Computed values

crystal	space group	case	theory	cubic forces at classical thermal displacements percent of harmonic	four phonon percent of heat carrying phonons scattering	tunnelling percent of conductivity
K4Fe2O5	P21/c	at 300 K	r²SCAN+U	22	14	23
Ca3Fe2N4	Imm2	at 300 K	DFT-r2SCAN	16	13	7
AlBLi2O4	#14	at 300 K	DFT-r2SCAN	15	11	8
wurtzite ZnO	P63mc	at 300 K	DFT-r2SCAN	22	14	0.00